Simulation summary

[r²SCAN+rVV10] Mg2CdZnS4 (I-42m): highest AO figure of merit for longitudinal acoustic waves = 1.10 10⁻¹⁵ s³/kg, max. Brillouin FOM (n⁷p²/ρv) = 51.5 10⁻⁹ m² s/kg, pressure derivative of the average refractive index (dn/dP) = 1.05 10⁻³ per GPa, maximum stress-optic coefficient = 16.8 per TPa
[r²SCAN+rVV10] Al2Ge2O7 (C2/c): highest AO figure of merit for longitudinal acoustic waves = 0.33 10⁻¹⁵ s³/kg, max. Brillouin FOM (n⁷p²/ρv) = 39.9 10⁻⁹ m² s/kg, pressure derivative of the average refractive index (dn/dP) = 1.45 10⁻³ per GPa, maximum stress-optic coefficient = 3.42 per TPa